HfTeS (space group Cm) by r2SCAN+rVV10 => cell volume V 496.1 Å³, number of atoms in the cell 18
Cu2CdTiSe4 (space group P-42m) by r2SCAN+rVV10 => unit cell volume 189.3 Å³, number of atoms in the cell 8, volume per atom 23.66 Å³
ScTiNi4Al2 (space group P4/mmm) by DFT (r2SCAN) => unit-cell volume 104.2 Å³, number of formula units Z 1, volume per atom 13.03 Å³
AlInV2O8 (space group C2/m) by DFT (r2SCAN) => cell volume 291.0 Å³, number of formula units Z 2
Fe2BP3O12 (space group P63/m) by vdW-DF3-opt2 => unit cell volume 414.7 Å³, number of formula units Z 2, volume per atom 11.52 Å³
CuNiS2 (space group Pmn21) by DFT (r2SCAN) => cell volume V (8 atoms) 121.4 Å³, volume per atom 15.17 Å³
LaAu3 (space group P63/mmc) by DFT (r2SCAN) => volume of the conventional unit cell 181.5 Å³, number of formula units Z 2
D0a NbNi3 by PET-OMat-S (machine-learned potential) => unit cell volume (Z = 2) 98.88 Å³
ZnGa2STe3 (space group P1) by PET-OMat-S (machine-learned potential) => unit cell volume (Z = 1) 204.1 Å³
elpasolite Cs2KTbF6 by DFT-PBE => cell volume (Z = 4) 894.4 Å³, volume per atom 22.36 Å³
LiLaMo2O8 (space group C2) by DFT (r2SCAN) => unit cell volume 326.9 Å³, number of atoms in the cell 24
HfSc3In4 (space group I4/mmm) by SevenNet-l3i5 (machine-learned potential) => conventional cell volume (16 atoms) 357.8 Å³, volume per atom 22.36 Å³